r2SCAN meta-GGA gives TaNiPt2 (Pmmn) a volume of the conventional unit cell of 115.8 Å³ and a number of atoms in the cell of 8. DFT-LDA gives MoWGe2Si2 (C2/m) a volume of the conventional unit cell (12 atoms) of 167.7 Å³.